NaSbO2 in C2/c was studied in PBEsol, where its compression modulus equals 41 GPa. Within PBEsol, Mg5S4Te in I-4 is found to have a compression modulus of 52 GPa. F2 O4 V3 in Pmn2_1, no. 31 was studied in r2SCAN+U, where its compression modulus equals 191 GPa. iron palladium (FePd) in I4_1/amd, no. 141 was studied in MEAM (force field), where its compression modulus equals 159 GPa. Ru1 Ta4 in I4/m, no. 87 was studied in r2SCAN, where its compression modulus equals 230 GPa. Within r2SCAN+rVV10, Zr3Sn2Se8 in C2/m is found to have a compression modulus of 41 GPa. Within r2SCAN+rVV10, La3 Mg1 O1 in Pm-3m, no. 221 is found to have a compression modulus of 60 GPa. SnSbTe in P-3m1 was studied in r2SCAN+rVV10, where its compression modulus equals 30 GPa.